Simulation summary

## Sc4Ta2BC3 [P1]
HSEsol results
unit cell volume: 146.2 Å³
number of atoms in the cell: 10

## Pb$_{2}$RuCaO$_{6}$ [#148]
PET-OMat-S (machine-learned potential) results
unit cell volume (hexagonal axes): 426.8 Å³
number of formula units Z: 3

## HgZnMg$_{6}$Se$_{6}$Te$_{2}$ [#8]
DFT-PBEsol results
unit cell volume: 880.0 Å³
number of formula units Z: 2

## Ga$_{3}$ZnMg$_{4}$ [#123]
DFT-r2SCAN results
unit cell volume (8 atoms): 145.9 Å³
volume per atom: 18.24 Å³